Task: estimate the r2SCAN+rVV10 result for HgBi<sub>2</sub> (I4/mmm).
Answer: resistivity times mean free path along worst axis 12.2 ×10⁻¹⁶ Ω m²

Q: What does r2SCAN give for Pd6Ag5Sb (Immm)?
A: The resistivity times mean free path along worst axis is 19.0 ×10⁻¹⁶ Ω m².